Calculated properties

DFT (r2SCAN) predicts that Ga2SbBi (I-42d) has a volume of the conventional unit cell (16 atoms) of 486.0 Å³ and a volume per atom of 30.37 Å³.
SevenNet-l3i5+D3(BJ) (machine-learned potential) predicts that BrCF3 (Cmc21, no. 36) has a volume of the unit cell of 365.8 Å³ and a number of formula units Z of 4.
PET-MAD-S 1.6 (machine-learned potential) gives Ge2Si2TaV (Amm2, no. 38) a volume of the conventional unit cell (12 atoms) of 172.3 Å³ and a volume per atom of 14.36 Å³.
DFT (r2SCAN) predicts that B4ScW2 (Immm, no. 71) has a unit cell volume of 139.8 Å³ and a number of atoms in the cell of 14.
DFT (LDA) gives SrCd2Sb2 (P-3m1) a unit cell volume of 140.9 Å³, a number of formula units Z of 1 and a volume per atom of 28.19 Å³.
DFT (PBEsol) predicts that F2H2SrZn (Cmmm, no. 65) has a volume of the unit cell (Z = 2) of 172.5 Å³.
r2SCAN+rVV10 gives Ag3Se4V (Pmn21, no. 31) a cell volume (Z = 2) of 395.5 Å³.
OFR2 predicts that V6MoSi (Pm-3) has a unit cell volume of 106.0 Å³, a number of atoms in the cell of 8 and a volume per atom of 13.25 Å³.
DFT (r2SCAN) predicts that ordered Cd0.8Zn0.2S0.2Te0.8 (C2, no. 5) has a cell volume V of 634.8 Å³ and a number of atoms in the cell of 20.
r2SCAN+rVV10 predicts that BiCaLaO6Sr (Pc, no. 7) has a volume of the unit cell of 303.6 Å³ and a number of atoms in the cell of 20.
rVV10 gives Ge2InSbSe5 (P3m1, no. 156) a conventional cell volume (Z = 1) of 237.1 Å³ and a volume per atom of 26.34 Å³.
r2SCAN+rVV10 predicts that AsBi3Te3 (P21/m, no. 11) has a conventional cell volume of 467.9 Å³, a number of atoms in the cell of 14 and a volume per atom of 33.42 Å³.
EAM (force field) gives Ag5Cu3 (R3m) a unit cell volume (hexagonal axes, Z = 3) of 365.5 Å³ and a volume per atom of 15.23 Å³.
B3LYP predicts that scheelite-type O4PbW (I41/a, no. 88) has a cell volume V (Z = 4) of 379.7 Å³.
DFT (PBEsol) predicts that AuIn2 (P-3m1, no. 164) has a conventional cell volume of 67.39 Å³ and a number of formula units Z of 1.
DFT (PBEsol) gives AlGaIn2Se6 (Cm, no. 8) a unit cell volume of 553.2 Å³ and a number of formula units Z of 2.